CdGa₂P₄Sn [I-4], temperature: 300 / r²SCAN+rVV10 / c-axis lattice thermal conductivity at 300 K from the Boltzmann transport equation with r2SCAN 24.02 W m⁻¹ K⁻¹
BaSe₂Tl₂ [R-3m], temperature: 300 / r²SCAN+rVV10 / c-axis lattice thermal conductivity at 300 K from the Boltzmann transport equation with r2SCAN 0.90 W m⁻¹ K⁻¹
Cs₂O₃Pb₂ [I2₁3], temperature: 300 / DFT (r2SCAN) / c-axis lattice thermal conductivity at 300 K from the Boltzmann transport equation with r2SCAN 0.79 W m⁻¹ K⁻¹
MgIn₂S₄ (magnesium thioindate) [P4₁22], temperature: 300 / r²SCAN+rVV10 / c-axis lattice thermal conductivity at 300 K from the Boltzmann transport equation with r2SCAN 6.19 W m⁻¹ K⁻¹